ScGa7N8 (Cm); r2SCAN; slope of E_g(T) at room temperature: -0.44 meV/K; zero-point renormalisation (ZPR) of E_g: -264 meV; band gap renormalization at room temperature: -334 meV; thermal shift of the energy gap on going from 0 to 300 K: -70 meV; average electronic dielectric constant: 5.60
magnesium hydrogen selenite (P21/c); r2SCAN; thermal expansion contribution to the band gap temperature coefficient at room temperature: 0.06 meV/K; band gap shift due to zero-point lattice expansion: -13 meV; band gap shift at room temperature due to zero-point and thermal lattice expansion: 0.00 meV